Simulation summary

Sr₂VF₇ (#14) was studied in r²SCAN+U, where its shear modulus equals 39.2 GPa, its Young's modulus equals 101 GPa, its Poisson ratio equals 0.29, its density equals 4.51 g/cm³, its hydrostatic bulk modulus equals 80.4 GPa and its universal anisotropy index equals 0.21. Within r²SCAN+rVV10, Ni₅SiSe₂ (#139) is found to have a shear modulus of 47.6 GPa, a Young's modulus of 114 GPa, a Poisson ratio of 0.20, a density of 7.13 g/cm³, a hydrostatic bulk modulus of 55.6 GPa and a universal anisotropy index of 1.4. Sm₃GaC (#221) was studied in DFT (r2SCAN), where its shear modulus equals 56.2 GPa, its Young's modulus equals 134 GPa, its Poisson ratio equals 0.20, its density equals 7.15 g/cm³, its hydrostatic bulk modulus equals 73.5 GPa and its universal anisotropy index equals 0.05. Pb2Ti4O9F2 (C2/m) was studied in DFT (r2SCAN), where its shear modulus equals 60.6 GPa, its Young's modulus equals 157 GPa, its Poisson ratio equals 0.30, its density equals 6.18 g/cm³, its hydrostatic bulk modulus equals 124 GPa and its universal anisotropy index equals 0.46.